NiFe7N2 (space group P4/mmm) | PBE | volume of the unit cell 107.7 Å³ | number of atoms in the cell 10
ordered MoGe0.5Si1.5 (space group P4/mmm) | HSE06 | volume of the unit cell 163.6 Å³ | number of atoms in the cell 12